DFT results

Q: What does DFT-r2SCAN give for tetragonal Hf4Ru5In (No. 123)?
A: The dip position in the reflection spectrum is 500 nm and the minimum reflectance of the dip is 46 %.

Task: estimate the PET-OMAD-S (machine-learned potential) result for orthorhombic In4AlP3As2 (No. 44).
Answer: volume per atom 25.3 Å^3/atom

Task: estimate the DFT-r2SCAN result for orthorhombic Pt2ZnGa3 (No. 26).
Answer: elastic constant C11 223 GPa, elastic constant C12 119 GPa, elastic constant C13 142 GPa, elastic constant C22 228 GPa, elastic constant C23 90.6 GPa and elastic constant C33 149 GPa

Task: estimate the r2SCAN+rVV10 and r2SCAN result for Th3As4 (I-43d) (remark: signs depend on the cell's orientation).
Answer: piezoelectric stress constant (e14) -0.41 C m⁻²